With HSEsol, we obtain for KGd3O2NI3 (C2/m) a theoretical band gap of 3.48 eV.